Computed values

TlRbIBr (P4/mmm, no. 123)
functional: r2SCAN+rVV10
n-type DOS effective mass: 0.70 mₑ
effective conduction band density of states (300 K): 1.5e+19 cm^-3
CB1–CB2 separation: 0.64 eV
mh*: 0.49 mₑ
effective hole mass for density of states calculations: 0.91 mₑ
300 K effective density of valence-band states NV: 2.2e+19 cm^-3

Sn2Bi2Te5 (P-3m1, no. 164)
functional: vdW-DF-cx
V/N: 32.8 A^3/atom

ZnAuPd (I4mm, no. 107)
functional: PET-OMAD-S (machine-learned potential)
C44: 68.87 GPa
Poisson's ratio νH in the Hill approximation: 0.390
polycrystalline longitudinal sound velocity: 3.886 km s⁻¹
isotropic aggregate VS: 1.648 km s⁻¹
Debye temperature ΘD from the average sound velocity: 225.8 K

OsSc6O12 (R-3, no. 148)
functional: r2SCAN
splitting between the top valence band and the next same-spin band: 0.14 eV

WPtCaO6 (P312, no. 149), on the lattice of SrPtWO6
functional: PBEsol
minimum optical phonon frequency ω_min at the Γ point (imaginary modes negative): 105.1 cm^-1

monoclinic silver antimony disulfide (C2/c, no. 15)
functional: r2SCAN
one-dimensional r.m.s. amplitude of vibration of silver atoms at 298 K: 0.193 Å
one-dimensional r.m.s. amplitude of vibration of antimony atoms at 298 K: 0.137 Å
one-dimensional r.m.s. amplitude of vibration of sulfur atoms at 298 K: 0.141 Å

Zn6Cu2Mn (C2/m, no. 12)
functional: r2SCAN
V/N: 13.4 A^3/atom

ordered In0.6Ga0.4P (C2, no. 5)
functional: PBEsol
V/N: 23.1 A^3/atom

Pt (001)/tetragonal zirconia-type HfO2 (001) interface
functional: r2SCAN+rVV10
remark: this method failed a lab check: a work of adhesion's change between two substrates
ideal work of separation (W_sep): 1.31 J m⁻²
W_adh (upper limit 2 × metal surface energy): 1.31 J m⁻²
wetting angle: 118 °

EuPb2I6 (R-3m, no. 166)
functional: r2SCAN+rVV10
me*: 0.42 mₑ

Ni2CoY3 (P4/mmm, no. 123)
functional: r2SCAN
bulk modulus B0: 84 GPa

GaCa2Si (Amm2, no. 38)
functional: r2SCAN
C44: 30.3 GPa
C55: 41.3 GPa
C66: 47.0 GPa